Calculated properties

Compound  Space group  Theory  Result
Fe₂NiRh  No. 139  r2SCAN  field gradient Vzz (Rh) -0.60 ×10²¹ V/m²; field gradient's asymmetry (Rh) 0.00
Pd₂In  No. 12  r2SCAN  field gradient Vzz (In) 5.62 ×10²¹ V/m²; field gradient's asymmetry (In) 0.42; quadrupole coupling size (In) 105 MHz; highest NQR line (In) 17.3 MHz
Ca2HfPt7P3  I-4m2  r2SCAN  field gradient Vzz (Ca) -0.63 ×10²¹ V/m²; field gradient's asymmetry (Ca) 0.24; quadrupole coupling size (Ca) 0.621 MHz; highest NQR line (Ca) 0.132 MHz; field gradient Vzz (Hf) -1.86 ×10²¹ V/m²; field gradient's asymmetry (Hf) 0.00
NaLi₂PuBi₂  No. 164  r²SCAN+rVV10  field gradient Vzz (Na) -0.15 ×10²¹ V/m²; field gradient's asymmetry (Na) 0.07; quadrupole coupling size (Na) 0.377 MHz; highest NQR line (Na) 0.189 MHz; field gradient Vzz (Li) 0.04 ×10²¹ V/m²; field gradient's asymmetry (Li) 0.00
Ba₂Co(AsO₄)₂  No. 2  r²SCAN+U  field gradient Vzz (Ba) 7.02 ×10²¹ V/m²; field gradient's asymmetry (Ba) 0.76; quadrupole coupling size (Ba) 40.0 MHz; highest NQR line (Ba) 21.9 MHz; field gradient Vzz (Co) -9.74 ×10²¹ V/m²; field gradient's asymmetry (Co) 0.58
LiTlGeF₆  No. 149  r2SCAN  field gradient Vzz (Ge) 0.32 ×10²¹ V/m²; field gradient's asymmetry (Ge) 0.00; quadrupole coupling size (Ge) 1.52 MHz; highest NQR line (Ge) 0.254 MHz; field gradient Vzz (F) 13.0 ×10²¹ V/m²; field gradient's asymmetry (F) 0.15
AgAlCr₄Se₈  No. 216  r2SCAN  field gradient Vzz (Ag) 0.00 ×10²¹ V/m²; field gradient Vzz (Al) 0.00 ×10²¹ V/m²; field gradient Vzz (Cr) -0.87 ×10²¹ V/m²; field gradient's asymmetry (Cr) 0.00; quadrupole coupling size (Cr) 3.16 MHz; highest NQR line (Cr) 1.58 MHz
Y₂ScAuN  No. 123  r2SCAN  field gradient Vzz (N) -1.62 ×10²¹ V/m²; field gradient's asymmetry (N) 0.00; quadrupole coupling size (N) 0.799 MHz; highest NQR line (N) 0.599 MHz
PdVF6  P-1  r²SCAN+U  field gradient Vzz (V) 9.68 ×10²¹ V/m²; field gradient's asymmetry (V) 0.64; quadrupole coupling size (V) 12.2 MHz; highest NQR line (V) 2.49 MHz
FeAm3O6  Cmc21  r²SCAN+U  field gradient Vzz (Fe) -5.12 ×10²¹ V/m²; field gradient's asymmetry (Fe) 0.73
Y₆AlSb₂  No. 189  r²SCAN+rVV10  field gradient Vzz (Al) -2.59 ×10²¹ V/m²; field gradient's asymmetry (Al) 0.00; quadrupole coupling size (Al) 9.18 MHz; highest NQR line (Al) 2.75 MHz; field gradient Vzz (Sb) 1.94 ×10²¹ V/m²; field gradient's asymmetry (Sb) 0.00
RbCu2HgCl6  P-1  r²SCAN+U+rVV10  field gradient Vzz (Rb) -1.88 ×10²¹ V/m²; field gradient's asymmetry (Rb) 0.57; quadrupole coupling size (Rb) 6.07 MHz; highest NQR line (Rb) 3.19 MHz
C₈H₂₀N₂O₁₀  No. 14  r²SCAN+rVV10  field gradient Vzz (N) 3.00 ×10²¹ V/m²; field gradient's asymmetry (N) 0.09; quadrupole coupling size (N) 1.48 MHz; highest NQR line (N) 1.14 MHz
K₂PoBr₆  No. 14  r²SCAN+rVV10  field gradient Vzz (K) -0.49 ×10²¹ V/m²; field gradient's asymmetry (K) 0.44; quadrupole coupling size (K) 0.707 MHz; highest NQR line (K) 0.365 MHz; field gradient Vzz (Po) -3.64 ×10²¹ V/m²; field gradient's asymmetry (Po) 0.54
Tl₃La₂TbS₆  No. 12  r²SCAN+rVV10  field gradient Vzz (La) 5.86 ×10²¹ V/m²; field gradient's asymmetry (La) 0.14; quadrupole coupling size (La) 29.2 MHz; highest NQR line (La) 6.24 MHz
Mo₂MnB₂  No. 71  r2SCAN  field gradient Vzz (Mo) 1.75 ×10²¹ V/m²; field gradient's asymmetry (Mo) 0.60; quadrupole coupling size (Mo) 0.929 MHz; highest NQR line (Mo) 0.262 MHz; field gradient Vzz (Mn) 0.38 ×10²¹ V/m²; field gradient's asymmetry (Mn) 0.94
NaYTeS  No. 160  r²SCAN+rVV10  field gradient Vzz (Te) 4.61 ×10²¹ V/m²; field gradient's asymmetry (Te) 0.00; field gradient Vzz (S) -1.11 ×10²¹ V/m²; field gradient's asymmetry (S) 0.00; quadrupole coupling size (S) 1.87 MHz; highest NQR line (S) 0.934 MHz
ZrIrGa  No. 62  r2SCAN  field gradient Vzz (Zr) 3.78 ×10²¹ V/m²; field gradient's asymmetry (Zr) 0.39; quadrupole coupling size (Zr) 16.1 MHz; highest NQR line (Zr) 4.69 MHz; field gradient Vzz (Ga) 5.37 ×10²¹ V/m²; field gradient's asymmetry (Ga) 0.76
SrSeF  No. 71  r2SCAN  field gradient Vzz (Sr) -5.53 ×10²¹ V/m²; field gradient's asymmetry (Sr) 0.03; quadrupole coupling size (Sr) 40.8 MHz; highest NQR line (Sr) 6.80 MHz; field gradient Vzz (Se) 58.4 ×10²¹ V/m²; field gradient's asymmetry (Se) 0.02
Cs₂CeSc₂S₆  No. 12  r²SCAN+rVV10  field gradient Vzz (Cs) -15.1 ×10²¹ V/m²; field gradient's asymmetry (Cs) 0.02; quadrupole coupling size (Cs) 1.25 MHz; highest NQR line (Cs) 0.268 MHz; field gradient Vzz (Ce) 8.66 ×10²¹ V/m²; field gradient's asymmetry (Ce) 0.04
Hf₄CuZn  No. 123  r2SCAN  field gradient Vzz (Cu) -3.95 ×10²¹ V/m²; field gradient's asymmetry (Cu) 0.00; quadrupole coupling size (Cu) 21.0 MHz; highest NQR line (Cu) 10.5 MHz; field gradient Vzz (Zn) -1.66 ×10²¹ V/m²; field gradient's asymmetry (Zn) 0.00
BaCaNiZn  No. 160  r²SCAN+rVV10  field gradient Vzz (Ba) -9.12 ×10²¹ V/m²; field gradient's asymmetry (Ba) 0.00; quadrupole coupling size (Ba) 52.1 MHz; highest NQR line (Ba) 26.0 MHz; field gradient Vzz (Ca) 0.32 ×10²¹ V/m²; field gradient's asymmetry (Ca) 0.00
Mg₂ScCr₃S₈  No. 166  r2SCAN  field gradient Vzz (Mg) -0.128 ×10²¹ V/m²; field gradient's asymmetry (Mg) 0.00; quadrupole coupling size (Mg) 0.614 MHz; highest NQR line (Mg) 0.184 MHz; field gradient Vzz (Sc) -1.05 ×10²¹ V/m²; field gradient's asymmetry (Sc) 0.00
Rb2YbMgBi2  P-4m2  r²SCAN+rVV10  field gradient Vzz (Rb) -1.01 ×10²¹ V/m²; field gradient's asymmetry (Rb) 0.37; quadrupole coupling size (Rb) 3.25 MHz; highest NQR line (Rb) 1.66 MHz; field gradient Vzz (Mg) 0.75 ×10²¹ V/m²; field gradient's asymmetry (Mg) 0.00
Sn(SeO₃)₂  No. 205  r2SCAN  field gradient Vzz (Sn) 1.02 ×10²¹ V/m²; field gradient's asymmetry (Sn) 0.00; field gradient Vzz (Se) -33.7 ×10²¹ V/m²; field gradient's asymmetry (Se) 0.00; field gradient Vzz (O) 14.4 ×10²¹ V/m²; field gradient's asymmetry (O) 0.39
PtSeBr₂  No. 2  r²SCAN+rVV10  field gradient Vzz (Se) 41.7 ×10²¹ V/m²; field gradient's asymmetry (Se) 0.25
Hf₂ZrNi₃PdAs₄  No. 6  r2SCAN  field gradient Vzz (Zr) -2.79 ×10²¹ V/m²; field gradient's asymmetry (Zr) 0.70; quadrupole coupling size (Zr) 11.9 MHz; highest NQR line (Zr) 3.30 MHz
MgVRh  P4/nmm  r2SCAN  field gradient Vzz (Mg) 0.37 ×10²¹ V/m²; field gradient's asymmetry (Mg) 0.00; quadrupole coupling size (Mg) 1.78 MHz; highest NQR line (Mg) 0.535 MHz; field gradient Vzz (V) 0.11 ×10²¹ V/m²; field gradient's asymmetry (V) 0.00
type-I clathrate Ba₄Ga₃Si₂₀  -  r2SCAN  field gradient Vzz (Ga) 0.98 ×10²¹ V/m²; field gradient's asymmetry (Ga) 0.00; quadrupole coupling size (Ga) 4.07 MHz; highest NQR line (Ga) 2.04 MHz
K₂Y₂HfSe₆  No. 12  r²SCAN+rVV10  field gradient Vzz (Hf) -2.11 ×10²¹ V/m²; field gradient's asymmetry (Hf) 0.99; quadrupole coupling size (Hf) 172 MHz; highest NQR line (Hf) 33.0 MHz
Sr₂RhSb₂  No. 12  r²SCAN+rVV10  field gradient Vzz (Rh) 3.27 ×10²¹ V/m²; field gradient's asymmetry (Rh) 0.53
La4Y4Sc  I4/mmm  r2SCAN  field gradient Vzz (Sc) -1.68 ×10²¹ V/m²; field gradient's asymmetry (Sc) 0.00; quadrupole coupling size (Sc) 8.93 MHz; highest NQR line (Sc) 1.91 MHz